La6Sb2TeS3 in C2/m was studied in r²SCAN+rVV10, where its volume of the unit cell equals 710.9 Å³ and its number of atoms in the cell equals 24.